Computed values

Q: What does PBE give for Cr (space group I-43m)?
A: The conventional cell volume (58 atoms) is 688.9 Å³.

Task: estimate the r2SCAN result for MgBe2As2 (space group P-3m1).
Answer: conventional cell volume 79.35 Å³ and number of atoms in the cell 5

Q: What does PBE give for smithsonite (ZnCO3)?
A: The conventional cell volume (hexagonal axes) is 294.1 Å³ and the number of formula units Z is 6.

Q: What does r2SCAN give for Mg9Mn3N8 (space group R-3)?
A: The conventional cell volume (hexagonal axes, 120 atoms) is 1454 Å³ and the volume per atom is 12.12 Å³.

Q: What does r2SCAN give for Ca2LaRh9 (space group R-3m)?
A: The conventional cell volume (hexagonal axes, 36 atoms) is 629.3 Å³.

Q: What does r2SCAN+rVV10 give for Cs2SeS (space group P21/c)?
A: The conventional cell volume is 630.9 Å³, the number of formula units Z is 4 and the volume per atom is 39.43 Å³.

Q: What does r2SCAN+rVV10 give for Gd4O4Se3 (space group Amm2)?
A: The conventional cell volume (22 atoms) is 404.8 Å³ and the volume per atom is 18.40 Å³.

Q: What does r2SCAN+rVV10 give for Sr2Zn4Mn2As2Te5 (space group I-4m2)?
A: The conventional cell volume is 796.8 Å³ and the number of formula units Z is 2.

Q: What does MACE-MPA-0 (machine-learned potential) give for V3WC4 (space group Pm-3m)?
A: The conventional cell volume is 75.23 Å³, the number of atoms in the cell is 8 and the volume per atom is 9.404 Å³.

Q: What does PBE+U give for BaPbTiO4 (space group I4mm)?
A: The conventional cell volume (Z = 2) is 214.4 Å³ and the volume per atom is 15.31 Å³.

Q: What does r2SCAN give for Ca3LaIr (space group Pm-3m)?
A: The conventional cell volume is 171.2 Å³, the number of atoms in the cell is 5 and the volume per atom is 34.24 Å³.

Q: What does r2SCAN+rVV10 give for RbBe3H7 (space group P3m1)?
A: The conventional cell volume is 120.6 Å³ and the number of formula units Z is 1.

Task: estimate the PET-OMat-S (machine-learned potential) result for Ca3SnH2 (space group Cmcm).
Answer: conventional cell volume 532.5 Å³, number of formula units Z 4 and volume per atom 22.19 Å³

Q: What does r2SCAN+rVV10 give for hexagonal antiperovskite Ba3SbN (space group P63/mmc)?
A: The conventional cell volume is 325.3 Å³ and the number of formula units Z is 2.

Task: estimate the HISS result for PdNi2InSb (space group P3m1).
Answer: conventional cell volume 80.32 Å³, number of atoms in the cell 5 and volume per atom 16.06 Å³

Task: estimate the PET-OMAD-S (machine-learned potential) result for MoAlN2 (space group P4/mmm).
Answer: conventional cell volume (4 atoms) 37.28 Å³

Q: What does PBEsol give for PbHg4Se2Te3 (space group I-4m2)?
A: The conventional cell volume (20 atoms) is 684.2 Å³.

Q: What does r2SCAN give for MgS (space group P63mc)?
A: The conventional cell volume is 363.0 Å³, the number of formula units Z is 8 and the volume per atom is 22.69 Å³.

Q: What does r2SCAN give for BiSbTe2O7 (space group C2)?
A: The conventional cell volume (22 atoms) is 363.9 Å³.

Task: estimate the PBE result for CsAu5Se3 (space group P-3m1).
Answer: conventional cell volume (Z = 2) 638.5 Å³

Q: What does HSEsol give for CaCo2Ge2 (space group I4/mmm)?
A: The conventional cell volume (Z = 2) is 153.9 Å³.

Q: What does r2SCAN give for Ag3AlO4 (space group P-43n)?
A: The conventional cell volume is 205.4 Å³ and the number of atoms in the cell is 16.

Task: estimate the rev-vdW-DF2 result for PbTl2C2 (space group P-3m1).
Answer: conventional cell volume 96.77 Å³ and number of atoms in the cell 5

Q: What does WC give for Ta2NbGe3 (space group P-3m1)?
A: The conventional cell volume (Z = 1) is 107.0 Å³.

Q: What does r2SCAN+rVV10 give for CsInPo2 (space group I4/mcm)?
A: The conventional cell volume (Z = 4) is 657.3 Å³ and the volume per atom is 41.08 Å³.

Q: What does r2SCAN give for Hf6FeSb2 (space group P-62m)?
A: The conventional cell volume is 185.2 Å³ and the number of formula units Z is 1.

Q: What does PBE give for SmCu2O4 (space group C2/c)?
A: The conventional cell volume is 326.2 Å³ and the number of formula units Z is 4.

Q: What does r2SCAN give for HfWN (space group P3m1)?
A: The conventional cell volume is 40.74 Å³ and the number of atoms in the cell is 3.

Task: estimate the r2SCAN result for Ag2TeS3 (space group Cc).
Answer: conventional cell volume 567.8 Å³, number of atoms in the cell 24 and volume per atom 23.66 Å³

Task: estimate the HSE06 result for Lu2TiO5 (space group Cmcm).
Answer: conventional cell volume 444.8 Å³, number of formula units Z 4 and volume per atom 13.90 Å³

Task: estimate the r2SCAN result for Zr2SeS2 (space group C2/c).
Answer: conventional cell volume 425.2 Å³ and number of atoms in the cell 20

Q: What does r2SCAN-L give for SrAg2GaSn (space group Imm2)?
A: The conventional cell volume is 238.6 Å³, the number of atoms in the cell is 10 and the volume per atom is 23.86 Å³.